DFT results

NbMn2 (P63/mmc) (double counting: fixed, bands: pbesol, kelvin: 600) was studied in PBEsol+DMFT at 600 K with a fixed double counting, paramagnetic, where its Eg (DMFT, paramagnetic) equals 0.0 eV, its DMFT mass enhancement equals 2.27, its γ per formula unit (DMFT) equals 35.9 mJ/(mol K²), its largest screened local moment along one axis from paramagnetic DMFT equals 1.37 μ_B and its maximum root-mean-square z component of the instantaneous local moment in DMFT equals 2.48 μ_B.
Within hybrid DFT (HSE06), tetragonal Ca₃HfSnO₇ (I4mm) is found to have a calculated band gap of 4.73 eV.
Within DFT (r2SCAN), cubic ZrRh₇ (Fm3̄m) is found to have a N_4d(EF) of Zr in states/(eV·Zr atom) of 0.28 and a N_4d(EF) of Rh in states/(eV·Rh atom) of 0.87.
monoclinic Ba₄NiTa₁₀O₃₀ (C2) was studied in r2SCAN+U, where its electron effective mass equals 0.75 m_e.
monoclinic Ca₈RhAg₂ (C2/m) was studied in DFT (r2SCAN), where its reflectivity for light of wavelength 450 nm equals 55 %, its reflectivity for light of wavelength 550 nm equals 63 %, its reflectivity for light of wavelength 633 nm equals 67 % and its reflectivity for light of wavelength 650 nm equals 68 %.
CaO (P = 8 GPa) was studied in HSE06+BSE, where its binding energy Eb of the lowest-energy direct exciton equals 0.464 eV and its refractive index n at 589 nm with electron-hole interaction equals 2.039. In the lab, CaO (Fm-3m) at ambient pressure shows a refractive index of 1.83 (at 589.3 nm, 293 K).
the monoclinic KCa(NH₂)₃ (001) surface (P2₁/c) (top layer H, then NH (out of NH₃), 2 H (out of NH₃), N and K, from the bulk band edges) was studied in DFT (r2SCAN), where its surface electron affinity (EA) equals 1.65 eV.
hexagonal Hf₃Zr₃FeAl₂ (P6̄2m) was studied in DFT (r2SCAN), where its total magnetic moment per atom equals 0.00 μB/atom.
Within DFT (r2SCAN), the orthorhombic Sr₂Pd (100) surface (Pnma) (top layer Sr, then Sr and Pd) is found to have an E_surf of 0.48 J m⁻².
tetragonal Cu₂MoTe₄ (I4̄2m) (start: r²SCAN) was studied in G0W0 from r2SCAN, where its smallest direct energy gap from single-shot GW with r²SCAN orbitals and eigenvalues equals 1.06 eV and its difference between the direct and fundamental band gaps (G0W0 from r2SCAN) equals 0.10 eV.
Within DFT (r2SCAN), CsBr2F11 (I4/mcm) is found to have a minimum bromine–fluorine bond distance d_min of 1.75 angstrom and a minimum cesium–fluorine bond distance d_min of 3.07 angstrom.
NbPd₃(001) on NbBO₄(110) was studied in r2SCAN+rVV10 (remark: this method failed a lab check: work of separation), where its interfacial work of separation equals 2.32 J m⁻².